Crystal, Functional, Density of states at the Fermi level [per eV per atom]
MoFe2 Laves phase, r2SCAN, 0.70